{"compound": "O₉Rb₆Te₂", "space_group": "C2/c, #15", "method": "r2SCAN", "volume of the unit cell (Z = 4) [Å³]": 1414, "volume per atom [Å³]": 20.80}
{"compound": "Mo3Ir", "space_group": "Pm-3n", "method": "r2SCAN", "volume of the unit cell [Å³]": 122.6, "number of formula units Z": 2}
{"compound": "GePt₆Y₂", "space_group": "C2/m, #12", "method": "r2SCAN", "volume of the unit cell (Z = 2) [Å³]": 324.2}
{"compound": "MnP-type PdGe", "space_group": "Pnma", "method": "r2SCAN", "volume of the unit cell (8 atoms) [Å³]": 129.1, "volume per atom [Å³]": 16.13}